DFT results

r2SCAN gives the (0001) surface of Rh5Ge3 (space group P-3m1) a work function of 4.53 eV.

r2SCAN predicts that a (100)-oriented PdGe₂ surface (space group #225) (2 Ge termination above Pd) has a work function of 4.24 eV.